Simulation summary

* Sr2TaN3 (space group C2/c): DFT-r2SCAN shear modulus 41.0 GPa, E 104 GPa, Poisson ratio 0.27, theoretical density 6.20 g/cm³, incompressibility K 74.7 GPa, universal anisotropy factor A_U 0.41
* Sr7Al4Si9 (space group Fmm2): DFT-r2SCAN shear modulus 35.4 GPa, E 86.1 GPa, Poisson ratio 0.22, theoretical density 3.21 g/cm³, incompressibility K 50.3 GPa, universal anisotropy factor A_U 0.08
* SmPt4In (space group F-43m): DFT-r2SCAN shear modulus 56.8 GPa, E 154 GPa, Poisson ratio 0.35, theoretical density 15.7 g/cm³, incompressibility K 174 GPa, universal anisotropy factor A_U 0.39
* BiBTeO5 (space group P-1): DFT-r2SCAN shear modulus 23 GPa, E 58 GPa
* ErGa2 (space group P6/mmm): DFT-r2SCAN shear modulus 62.3 GPa, E 150 GPa, Poisson ratio 0.21, theoretical density 8.42 g/cm³, incompressibility K 81.9 GPa, universal anisotropy factor A_U 0.18
* Sm2Cd3Sn3 (space group Pmmm): r²SCAN+rVV10 shear modulus 32 GPa, E 84 GPa
* La3Mg7Sn4 (space group C2/m): DFT-r2SCAN shear modulus 34.3 GPa, E 84.1 GPa, Poisson ratio 0.23, theoretical density 4.80 g/cm³, incompressibility K 50.4 GPa, universal anisotropy factor A_U 0.50
* Sr3Ga2Sb4 (space group C2/c): r²SCAN+rVV10 shear modulus 21.8 GPa, E 55.2 GPa, Poisson ratio 0.26, theoretical density 5.08 g/cm³, incompressibility K 38.2 GPa, universal anisotropy factor A_U 0.40
* TiMo2B2 (space group P4/mbm): DFT-r2SCAN shear modulus 204 GPa, E 493 GPa, Poisson ratio 0.21, theoretical density 7.72 g/cm³, incompressibility K 280 GPa, universal anisotropy factor A_U 0.03
* Ta2Fe3Ga (space group P63/mmc): DFT-r2SCAN shear modulus 106 GPa, E 268 GPa
* ScAuGe (space group F-43m): DFT-r2SCAN shear modulus 45.8 GPa, E 120 GPa, Poisson ratio 0.31, theoretical density 8.62 g/cm³, incompressibility K 108 GPa, universal anisotropy factor A_U 0.74
* La2AuGaAl6 (space group P4mm): DFT-r2SCAN shear modulus 49.4 GPa, E 124 GPa, Poisson ratio 0.25, theoretical density 5.65 g/cm³, incompressibility K 83.4 GPa, universal anisotropy factor A_U 0.18
* Ga4GeAs2Te (space group I-42m): r²SCAN+rVV10 shear modulus 40 GPa, E 99 GPa
* CsMn(SCN)3 (space group P21/c): DFT-r2SCAN shear modulus 6.1 GPa, E 15.9 GPa, Poisson ratio 0.30, theoretical density 2.42 g/cm³, incompressibility K 12.9 GPa, universal anisotropy factor A_U 1.9
* Hf3Zr9O4 (space group R32): DFT-r2SCAN shear modulus 70.3 GPa, E 182 GPa, Poisson ratio 0.29, theoretical density 8.30 g/cm³, incompressibility K 145 GPa, universal anisotropy factor A_U 0.33
* W3MoTe6Se2 (space group P-6m2): r²SCAN+rVV10 shear modulus 33.3 GPa, E 79.3 GPa, Poisson ratio 0.19, theoretical density 8.94 g/cm³, incompressibility K 35.3 GPa, universal anisotropy factor A_U 2.6
* Mg8RuSn2 (space group Immm): DFT-r2SCAN shear modulus 24.8 GPa, E 63.6 GPa, Poisson ratio 0.28, theoretical density 3.79 g/cm³, incompressibility K 48.3 GPa
* (NO)(PF5)(PF6) (space group P1): r²SCAN+rVV10 shear modulus 4 GPa, E 12 GPa
* Co3Nb(PO4)4 (space group Pm): r²SCAN+U shear modulus 41.9 GPa, E 99.2 GPa, Poisson ratio 0.18, theoretical density 3.78 g/cm³, incompressibility K 51.9 GPa, universal anisotropy factor A_U 0.54
* HgF2 (space group Fm-3m): DFT-r2SCAN shear modulus 19 GPa, E 53 GPa
* Pt3Ag2 (space group R-3m): DFT-r2SCAN shear modulus 59.2 GPa, E 161 GPa, Poisson ratio 0.36, theoretical density 16.8 g/cm³, incompressibility K 194 GPa, universal anisotropy factor A_U 1.8
* Y3HfP4 (space group Cmmm): DFT-r2SCAN shear modulus 74.0 GPa, E 180 GPa, Poisson ratio 0.21, theoretical density 5.53 g/cm³, incompressibility K 104 GPa, universal anisotropy factor A_U 0.47
* CaZnSi (space group P63/mmc): DFT-r2SCAN shear modulus 49.0 GPa, E 116 GPa, Poisson ratio 0.18, theoretical density 3.51 g/cm³, incompressibility K 56.1 GPa, universal anisotropy factor A_U 0.74
* Sc4AsTe3 (space group Cmmm): r²SCAN+rVV10 shear modulus 43 GPa, E 107 GPa
* V2Mo2O11 (space group P1): r²SCAN+rVV10 shear modulus 48 GPa, E 125 GPa
* In4SnSe7 (space group Pc): r²SCAN+rVV10 shear modulus 11.0 GPa, E 28.7 GPa, Poisson ratio 0.30, theoretical density 5.05 g/cm³, incompressibility K 23.9 GPa, universal anisotropy factor A_U 0.84
* Pt2GaSi (space group P21/m): DFT-r2SCAN shear modulus 66.4 GPa, E 176 GPa, Poisson ratio 0.33, theoretical density 13.1 g/cm³, incompressibility K 167 GPa, universal anisotropy factor A_U 1.2
* Nb6RuPd (space group Pm-3): DFT-r2SCAN shear modulus 85.9 GPa, E 226 GPa, Poisson ratio 0.32, theoretical density 9.25 g/cm³, incompressibility K 208 GPa, universal anisotropy factor A_U 0.74
* Nb2PtAu (space group P4/mmm): DFT-r2SCAN shear modulus 91.3 GPa, E 240 GPa, Poisson ratio 0.32, theoretical density 14.4 g/cm³, incompressibility K 218 GPa, universal anisotropy factor A_U 1.2
* TbCrO3 (space group Pnma): r²SCAN+U shear modulus 106 GPa, E 271 GPa, Poisson ratio 0.28, theoretical density 7.81 g/cm³, incompressibility K 209 GPa, universal anisotropy factor A_U 0.16
* Ba3Pd4Al2 (space group C2/m): DFT-r2SCAN shear modulus 16.0 GPa, E 42.8 GPa, Poisson ratio 0.34, theoretical density 6.36 g/cm³, incompressibility K 42.6 GPa, universal anisotropy factor A_U 0.55
* YAsO (space group Imm2): DFT-r2SCAN shear modulus 37.1 GPa, E 98.6 GPa, Poisson ratio 0.33, theoretical density 5.40 g/cm³, incompressibility K 95.7 GPa, universal anisotropy factor A_U 3.9